## Ra2HgAs2 [Ibam]
r2SCAN+rVV10 results
net magnetic moment: 0.00 μB per formula unit

## Ba3Ti2MoO9 [C2/m]
r2SCAN+U results
magnetic moment: 0.00 μB per formula unit

## NbS [P-6m2]
r2SCAN results
magnetic moment per formula unit: 0.00 μB

## V2Ni3 [Cmcm]
AM05 results
remark: other calculations of this phase find no net moment
total magnetic moment per formula unit: 1.18 Bohr magnetons

## Zr2FeAl3 [R-3m]
r2SCAN results
magnetic moment: 1.66 μB/formula unit

## MgCd2GeTe4 [I-4]
r2SCAN results
net moment per formula unit: 0.00 μB

## HfZrMn4 [F-43m]
r2SCAN-L results
remark: another spin order may be lower
total magnetic moment per formula unit: 3.52 μB

## SbAs [P2_13]
r2SCAN+rVV10 results
total magnetic moment: 0.00 μB per formula unit

## CoPtNi2 [P4mm]
PBEsol results
remark: another spin order may be lower
magnetic moment: 3.43 μB per formula unit

## KBe4P3 [Cmcm]
r2SCAN results
total magnetic moment: 0.00 μB per formula unit

## Fe6Pd [C2/m]
r2SCAN results
total spin moment: 17.18 μB/formula unit

## IrCo8 [I4/mmm]
AM05 results
total magnetic moment: 13.67 μB per formula unit

## MnPtO4 [P2_1/c]
r2SCAN+U results
total magnetic moment: 0.00 μB/formula unit

## CaTiAs2 [R-3m]
r2SCAN results
total spin moment: 0.00 μB/formula unit

## SrFePbBi [I4/mmm]
LDA results
remark: not the ground state
magnetic moment: 2.37 μB per formula unit

## WIr2 [Immm]
r2SCAN results
total spin moment per formula unit: 0.00 μB

## Co2PdNi3 [P2/m]
BLYP+SOC results
remark: another spin order may be lower
net moment per formula unit: 5.53 μB

## MnCoPd [P3m1]
PBE results
remark: another spin order may be lower
total magnetic moment per formula unit: 5.37 Bohr magnetons

## VMnF6 [R-3]
optB88-vdW+U+SOC results
remark: not the ground state
total spin moment: 4.00 μB per formula unit

## MgAl2SiC3 [Pnma]
r2SCAN results
total magnetic moment: 0.00 μB/formula unit

## Mn3Pt2Pd5 [P4/mmm]
optPBE-vdW results
remark: another spin order may be lower
total magnetic moment per formula unit: 13.73 μB

## TcOs3 [P6_3/mmc]
r2SCAN results
total spin moment: 0.00 μB/formula unit

## Cs2HfS3 [C2/m]
r2SCAN results
total magnetic moment: 0.00 μB per formula unit

## Mg2CrV3O8 [R-3]
r2SCAN+U results
total magnetic moment: 3.00 μB per formula unit